KLiYF5 [P21/c], valence-band holes; HSE06 with spin–orbit coupling (remark: The holes are so heavy that they may hop rather than move in bands, which the calculation assumes); S (300 K, doping 1e+18 cm⁻³): 781 μV/K; S (300 K, doping 1e+19 cm⁻³): 583 μV/K; S (300 K, doping 1e+20 cm⁻³): 384 μV/K; S (300 K, doping 1e+21 cm⁻³): 183 μV/K
scheelite-type AgTcO4 [I41/a]; r²SCAN shifted to the HSE06 gap; n_o(589 nm): 2.62; index of refraction for c-polarized light (589 nm): 2.50
C3H4Cl2CuN2S [P21/c]; r²SCAN+rVV10; ⟨q_Bader⟩(Cu): 1.07 e; ⟨q_Bader⟩(C): 0.27 e; ⟨q_Bader⟩(N): -0.80 e; ⟨q_Bader⟩(H): 0.12 e; ⟨q_Bader⟩(S): 0.50 e; ⟨q_Bader⟩(Cl): -0.63 e
Mn4Co3 [I4/mmm], double counting: fixed, bands: r2scan, kelvin: 600; r²SCAN+DMFT at 600 K with a fixed double counting; relative change in ρ at one-tenth of the assumed scattering rate: 3 %; DMFT power factor in the paramagnetic state at 600 K: 0.4 μW/(cm K²); paramagnetic DMFT electronic thermal conductivity at 600 K: 13.0 W/(m K)
Ba3AlF9 [Pnma]; DFT-r2SCAN; enthalpy of formation: -4.13 eV per atom
W(110) (Im-3m) covered by orthorhombic TiGe2(010), fit 3; r²SCAN+rVV10; work of separation: 4.06 J m⁻²; closest atomic contact across the interface: 2.56 Å; contact potential difference V_CPD: -0.418 eV
AgZr2Al [P4/mmm]; DFT-r2SCAN; calculated band-gap energy: 0.00 eV
Cu3Ni4Ge2 [P-3m1]; MACE-MPA-0 (machine-learned potential) (remark: without LO-TO splitting); ω_max(Γ): 225 1/cm
PdSO3 [C2/m]; r²SCAN+rVV10 shifted to the HSE06 gap; index of refraction at 589 nm along a principal axis tilted 53° from a: 2.05; RI at 589 nm (27° from the c axis): 2.30; refractive index n_b at 589 nm: 2.43
CsLi3Ca4Br12 [Im-3]; r²SCAN+rVV10; highest NQR transition frequency for Br: 32.5 MHz
ScMnGa5 [P4/mmm]; r²SCAN with spin–orbit coupling; magnetocrystalline anisotropy K: 0.14 MJ/m³; anisotropy energy E_ani: 0.10 meV per magnetic atom
Rb4GeSe4 [P42/nmc]; r²SCAN+rVV10; density-of-states mass of conduction electrons: 0.44 m₀; N_c at 300 K: 7.3e+18 cm^-3; energy distance from the lowest conduction band to the next: 0.13 eV; hole effective mass: 7.0 m₀; effective hole mass for density of states calculations: 8.5 m₀; VB effective density of states at 300 K: 6.2e+20 cm^-3
cubic BP; r²SCAN+D4; unit cell dimension a: 4.521 Å; vs experimental value: a = 4.538 Å (zincblende, 298 K)
Mn13Fe2 [P-1]; PBEsol+DMFT at 600 K with a fixed double counting, paramagnetic; gap in the paramagnetic DMFT spectral function: 0.0 eV; largest single-axis instantaneous local moment from dynamical mean-field theory: 3.57 μB; maximum persistent local magnetic moment along one axis in the paramagnetic state (DMFT): 3.35 μB
Ba3Zn2SnPb3 [Cm]; DFT-PBEsol; mean atomic volume: 31.6 A^3/atom
orthorhombic SrHfO3(010) covered by rhombohedral GeTe(11-20); r²SCAN+rVV10; work of separation: 0.70 J m⁻²; closest atomic contact across the interface: 1.90 Å; interface dipole barrier: 1.17 eV
Er3CSe2 [Immm]; DFT-r2SCAN (remark: 4f moments left out); magnetic moment: 0.00 μ_B/atom
largely disordered La on amorphous Al2O3 with 4.5 O/nm² between them; DFT-r2SCAN (remark: a learned potential made the glass; this method failed its lab check); effective work function (EWF): 3.223 eV
CaLa2S2F4 [I4/mmm]; DFT-r2SCAN; main component V_zz of the EFG tensor at Ca: 0.55 ×10²¹ V/m²; EFG asymmetry parameter η at the Ca site: 0.00; abs(C_Q) for Ca: 0.541 MHz; highest NQR transition frequency for Ca: 0.116 MHz; main component V_zz of the EFG tensor at La: 3.04 ×10²¹ V/m²; EFG asymmetry parameter η at the La site: 0.00
SrCuSbS3 [P21/m]; DFT-r2SCAN; distance to the convex hull: 85 meV atom⁻¹; cohesive energy: 3.82 eV per atom; D_calc: 4.46 g/cm3; formation energy with SOC: -0.961 eV per atom
MnZrV2O6 [P1]; r²SCAN+U; elastic stiffness constant C24: -5.0 GPa; elastic stiffness constant C25: 2.7 GPa; elastic stiffness constant C26: -2.9 GPa; elastic stiffness constant C34: -6.3 GPa; elastic stiffness constant C35: 0.6 GPa; elastic stiffness constant C36: -1.5 GPa
ordered Hf0.5Zr0.5O2 [Pc], (Al_Hf + Y_Hf) complex, atomically ordered alloy; DFT-HSE06 (remark: the host may rearrange around Al_Hf–Y_Hf(0)); charge-state transition level (0/2-) referenced to the VBM: 1.50 eV; charge-state transition level (0/2-) under the CBM: 4.09 eV
HgBeTe2 [Cm], at 300 K; r²SCAN+rVV10; Λ_median of heat-carrying phonons: 39 nm; median group velocity v_g of the heat carriers: 1.7 km/s; thermal-conductivity-weighted median phonon lifetime: 23 ps
Sr2IrPd3Ge4 [P-4m2]; DFT-r2SCAN; absorptive part of the interband relative permittivity at 3 eV: 5.3; absorptive part of the interband relative permittivity at 5 eV: 6.5
BeSnP2 [I-42d], Sb on Sn's site, in the growth that favours it most; r²SCAN with HSE06 band edges; charge-state +1 formation energy (E_F at the VB maximum): 0.34 eV; charge-state 0 formation energy (E_F at the VB maximum): 1.56 eV; charge-state -1 formation energy (E_F at the VB maximum): 3.05 eV
Cs2B12Cl12 [R-3]; DFT-HSE06; calculated band-gap energy: 4.43 eV
Mg4Rh7As6 [Im-3m]; DFT-r2SCAN; imaginary part of the relative permittivity at 633 nm: 27
Sn2Si3C4Ge [R3m], at 6 GPa; DFT-PBEsol; minimum optical phonon frequency ω_min at the Γ point (imaginary modes negative): 61.75 1/cm
YScCu6 [P4/mmm]; MACE-MPA-0 (machine-learned potential); minimum optical phonon frequency ω_min at the Γ point (imaginary modes negative): -71.99 1/cm
Mg2TiO3 [P31m]; DFT-HSE06; calculated band-gap energy: 0.56 eV
RaAl4S7 [Pmn21]; DFT-r2SCAN; radium phonon band centre: 43 1/cm; aluminum phonon band centre: 334 1/cm; sulfur phonon band centre: 249 1/cm
CsVAs2Se7 [C2]; PBEsol+DMFT; calculated band-gap energy: 0.00 eV